Calculated properties

RbIn2AcBr6 (space group R3, #146) / r2SCAN+rVV10 / Vzz at the Rb nucleus 3.53 ×10²¹ V/m² / (Vxx − Vyy)/Vzz at the Rb site 0.00 / magnitude of e²qQ/h at the Rb site 11.4 MHz / highest pure quadrupole resonance frequency of rubidium 5.71 MHz / Vzz at the Ac nucleus 9.75 ×10²¹ V/m² / (Vxx − Vyy)/Vzz at the Ac site 0.00
La4Zn3Bi8 (space group I-42m, #121), (102)-oriented surface / r2SCAN+rVV10 / WF 4.02 eV
wittichenite (BiCu3S3), geometry optimized with r2SCAN / r2SCAN0 / calculated E_gap 2.54 eV; vs experiment: optical gap = 1.4 eV (direct forbidden Tauc fit, optical absorption)
LiBrF6 (space group C2/m, #12) / r2SCAN+rVV10 shifted to the HSE06 gap / photon energy at which the direct absorption coefficient reaches 1 μm⁻¹ 4.86 eV / calculated absorption onset relative to the band gap 0.12 eV / photon energy at which the direct absorption coefficient reaches 10 μm⁻¹ 4.87 eV / direct absorption coefficient at 589 nm 0.00 per μm / maximum theoretical PV efficiency for a 0.5-micrometer-thick absorber (direct absorption only) 0.0 %